Calculated properties

Compound, Symmetry, Case, Theory, Lowest optical phonon at the zone centre (negative if imaginary) [cm⁻¹]
trigonal Ni2Ga2Sn, "P-3m1, #164", "-4.5% (0001) biaxial strain, out-of-plane dimension fixed", PBEsol, 135.7